First-principles data

According to rVV10, W2TiMoTe8 in Pmm2, #25 has a unit cell volume of 323.3 Å³ and a number of atoms in the cell of 12.
At the PBEsol level, AlBP2 in Pmc21 shows a unit-cell volume (8 atoms) of 125.6 Å³.
At the r2SCAN level, Hf2Ir3Al in P63/mmc shows a unit-cell volume of 195.7 Å³ and a number of atoms in the cell of 12.
According to PBEsol, NaScW2O8 in P-3m1, #164 has a unit cell volume of 188.4 Å³ and a number of formula units Z of 1.